Computed values

r²SCAN run on Zr5NiSn3 (#193) finished: ΔE_hull = 27 meV/atom, cohesive energy = 5.38 eV per atom, DOS(EF) = 0.89 per eV per atom, unrenormalised electronic heat capacity coefficient = 18.81 mJ/(mol K²), ρ = 7.64 g/cc, formation energy with SOC = -0.617 eV per atom